Calculated properties

- Mg2NF(001) covered by SiO2(001) (I-42d): r²SCAN+rVV10 minimum atom–atom distance between film and substrate 1.68 Å
- trigonal La2O3(0001) covered by Ta5N6(0001): r²SCAN+rVV10 minimum atom–atom distance between film and substrate 1.93 Å, dipole potential step across the interface 1.81 eV
- Y2Ge2O7(001) covered by SiO2(001) (P4_12_12): r²SCAN+rVV10 minimum atom–atom distance between film and substrate 1.61 Å
- WS2(0001) covered by PtTe2(0001): r²SCAN+rVV10 minimum atom–atom distance between film and substrate 3.49 Å, dipole potential step across the interface -0.0366 eV
- Cmcm ZrSi2(010) on P63/mmc MoTe2(0001): r²SCAN+rVV10 minimum atom–atom distance between film and substrate 2.88 Å, dipole potential step across the interface -0.786 eV
- P4/nmm BiOF(001) on Fd-3m Si(100), fit 3: r²SCAN+rVV10 minimum atom–atom distance between film and substrate 1.66 Å, dipole potential step across the interface -0.187 eV
- ScTaO4(010) covered by Mo(100): r²SCAN+rVV10 minimum atom–atom distance between film and substrate 2.10 Å, dipole potential step across the interface 0.518 eV
- tetragonal GeO2(101) covered by rhombohedral LaAlO3(10-11): r²SCAN+rVV10 minimum atom–atom distance between film and substrate 1.89 Å